DFT results

Sr6ScAl(BO3)6 in R-3, no. 148
functional: r²SCAN
bulk-to-shear modulus ratio: 1.81
vl: 6.42 km/s
shear-wave speed cs: 3.62 km/s
vm: 4.03 km/s
Debye temperature θD: 527 K
minimum lattice thermal conductivity: 1.5 W/m·K

YMg2Ni2 in I4/mmm
functional: r²SCAN
remark: metallic, and in good metals electrons carry most of the heat
bulk-to-shear modulus ratio: 3.53
vl: 4.78 km/s
shear-wave speed cs: 2.17 km/s
vm: 2.44 km/s
Debye temperature θD: 276 K
minimum lattice thermal conductivity: 0.73 W/m·K

ZrCoIr2 in P4/mmm
functional: r²SCAN
remark: metallic, and in good metals electrons carry most of the heat
bulk-to-shear modulus ratio: 2.28
vl: 4.91 km/s
shear-wave speed cs: 2.58 km/s
vm: 2.89 km/s
Debye temperature θD: 349 K
minimum lattice thermal conductivity: 0.92 W/m·K

Zr2IrPt3Si4 in P-4m2, no. 115
functional: r²SCAN
remark: metallic, and in good metals electrons carry most of the heat
bulk-to-shear modulus ratio: 2.15
vl: 5.46 km/s
shear-wave speed cs: 2.92 km/s
vm: 3.26 km/s
Debye temperature θD: 386 K
minimum lattice thermal conductivity: 0.99 W/m·K

Bi2O2(SO3) in P1, no. 1
functional: r²SCAN
bulk-to-shear modulus ratio: 1.53
vl: 3.49 km/s
shear-wave speed cs: 2.06 km/s
vm: 2.29 km/s
Debye temperature θD: 279 K
minimum lattice thermal conductivity: 0.71 W/m·K

Mn(IO3)2 in P21, no. 4
functional: r²SCAN
bulk-to-shear modulus ratio: 1.61
vl: 3.44 km/s
shear-wave speed cs: 2.00 km/s
vm: 2.22 km/s
Debye temperature θD: 266 K
minimum lattice thermal conductivity: 0.67 W/m·K

Mo3Cr3C in Fd-3m, no. 227
functional: r²SCAN
remark: metallic, and in good metals electrons carry most of the heat
bulk-to-shear modulus ratio: 1.77
vl: 6.67 km/s
shear-wave speed cs: 3.79 km/s
vm: 4.21 km/s
Debye temperature θD: 538 K
minimum lattice thermal conductivity: 1.5 W/m·K

Sc3RuRh2 in P4/mmm, no. 123
functional: r²SCAN
remark: metallic, and in good metals electrons carry most of the heat
bulk-to-shear modulus ratio: 2.32
vl: 5.65 km/s
shear-wave speed cs: 2.96 km/s
vm: 3.31 km/s
Debye temperature θD: 388 K
minimum lattice thermal conductivity: 1.0 W/m·K

cubic K2TeCl6 in Fm-3m
functional: r²SCAN+rVV10
bulk-to-shear modulus ratio: 2.03
vl: 3.38 km/s
shear-wave speed cs: 1.84 km/s
vm: 2.06 km/s
Debye temperature θD: 201 K
minimum lattice thermal conductivity: 0.43 W/m·K

CaNiP2O7 in P21/c
functional: r²SCAN+U
bulk-to-shear modulus ratio: 1.95
vl: 7.26 km/s
shear-wave speed cs: 4.00 km/s
vm: 4.46 km/s
Debye temperature θD: 589 K
minimum lattice thermal conductivity: 1.7 W/m·K

LaNbSi in P4/nmm, no. 129
functional: r²SCAN
remark: metallic, and in good metals electrons carry most of the heat
bulk-to-shear modulus ratio: 2.00
vl: 4.35 km/s
shear-wave speed cs: 2.38 km/s
vm: 2.66 km/s
Debye temperature θD: 277 K
minimum lattice thermal conductivity: 0.62 W/m·K

NaBaP in P-62m, no. 189
functional: r²SCAN+rVV10
bulk-to-shear modulus ratio: 1.50
vl: 4.32 km/s
shear-wave speed cs: 2.56 km/s
vm: 2.84 km/s
Debye temperature θD: 278 K
minimum lattice thermal conductivity: 0.57 W/m·K

Cs2NaAuF6 in I4/mmm
functional: r²SCAN
bulk-to-shear modulus ratio: 1.83
vl: 3.14 km/s
shear-wave speed cs: 1.77 km/s
vm: 1.96 km/s
Debye temperature θD: 222 K
minimum lattice thermal conductivity: 0.54 W/m·K

PrAu2Si2 in I4/mmm, no. 139
functional: r²SCAN
remark: metallic, and in good metals electrons carry most of the heat
bulk-to-shear modulus ratio: 2.15
vl: 4.38 km/s
shear-wave speed cs: 2.35 km/s
vm: 2.62 km/s
Debye temperature θD: 291 K
minimum lattice thermal conductivity: 0.70 W/m·K

Hf6Sn2P in P-62m
functional: r²SCAN
remark: metallic, and in good metals electrons carry most of the heat
bulk-to-shear modulus ratio: 1.99
vl: 4.31 km/s
shear-wave speed cs: 2.36 km/s
vm: 2.63 km/s
Debye temperature θD: 286 K
minimum lattice thermal conductivity: 0.67 W/m·K

ScMoC2 in R-3m, no. 166
functional: r²SCAN
remark: metallic, and in good metals electrons carry most of the heat
bulk-to-shear modulus ratio: 1.40
vl: 9.02 km/s
shear-wave speed cs: 5.46 km/s
vm: 6.03 km/s
Debye temperature θD: 805 K
minimum lattice thermal conductivity: 2.2 W/m·K

ZnBe3Se4 in P-43m, no. 215
functional: r²SCAN
bulk-to-shear modulus ratio: 1.61
vl: 5.51 km/s
shear-wave speed cs: 3.21 km/s
vm: 3.56 km/s
Debye temperature θD: 401 K
minimum lattice thermal conductivity: 0.95 W/m·K

TiNbMn2 in Fm-3m, no. 225
functional: r²SCAN
remark: metallic, and in good metals electrons carry most of the heat
bulk-to-shear modulus ratio: 2.40
vl: 6.16 km/s
shear-wave speed cs: 3.19 km/s
vm: 3.57 km/s
Debye temperature θD: 444 K
minimum lattice thermal conductivity: 1.2 W/m·K

LaInIrO6 in P-31c, no. 163
functional: r²SCAN
bulk-to-shear modulus ratio: 2.87
vl: 5.23 km/s
shear-wave speed cs: 2.55 km/s
vm: 2.87 km/s
Debye temperature θD: 352 K
minimum lattice thermal conductivity: 0.98 W/m·K

Ti4Ta2Mo in P-1, no. 2
functional: r²SCAN
remark: metallic, and in good metals electrons carry most of the heat
bulk-to-shear modulus ratio: 4.38
vl: 4.63 km/s
shear-wave speed cs: 1.94 km/s
vm: 2.19 km/s
Debye temperature θD: 253 K
minimum lattice thermal conductivity: 0.71 W/m·K

Ba3SrNi2 in C2/m, no. 12
functional: r²SCAN+rVV10
remark: metallic, and in good metals electrons carry most of the heat
bulk-to-shear modulus ratio: 1.64
vl: 2.36 km/s
shear-wave speed cs: 1.37 km/s
vm: 1.52 km/s
Debye temperature θD: 130 K
minimum lattice thermal conductivity: 0.24 W/m·K

C26H26Cu2N8O8 in P-1, no. 2
functional: r²SCAN+rVV10
bulk-to-shear modulus ratio: 1.95
vl: 4.24 km/s
shear-wave speed cs: 2.34 km/s
vm: 2.61 km/s
Debye temperature θD: 362 K
minimum lattice thermal conductivity: 1.1 W/m·K

BaGa2O4 in C2, no. 5
functional: r²SCAN
bulk-to-shear modulus ratio: 5.61
vl: 3.87 km/s
shear-wave speed cs: 1.47 km/s
vm: 1.67 km/s
Debye temperature θD: 192 K
minimum lattice thermal conductivity: 0.56 W/m·K

Zr6CuIn2 in P-62m, no. 189
functional: r²SCAN
remark: metallic, and in good metals electrons carry most of the heat
bulk-to-shear modulus ratio: 2.04
vl: 4.98 km/s
shear-wave speed cs: 2.71 km/s
vm: 3.02 km/s
Debye temperature θD: 322 K
minimum lattice thermal conductivity: 0.74 W/m·K